DFT results

| Compound | Space group | System | Theory | Maximum power factor divided by relaxation time at 300 K [×10¹⁰ W/(m K² s)] | Maximum power factor divided by relaxation time at 600 K [×10¹⁰ W/(m K² s)] | Maximum power factor divided by relaxation time at 900 K [×10¹⁰ W/(m K² s)] |
|---|---|---|---|---|---|---|
| gallium phosphide (GaP) | - | negative charge carriers (e⁻) | HSE06 + SOC | 16 | 62 | 130 |
| CaSn(PO4)2 | C2/m | electrons | r2SCAN + SOC | 3.4 | 9.2 | 17 |
| ordered Cd<sub>0.5</sub>Zn<sub>0.5</sub>Se | Pmn2<sub>1</sub>, #31 | holes | HSE06 + SOC | 4.6 | 15 | 28 |
| barium titanium germanate (Ba<sub>2</sub>TiGe<sub>2</sub>O<sub>8</sub>) | P4bm, #100 | negative charge carriers (e⁻) | r2SCAN + SOC | 8.5 | 10 | 12 |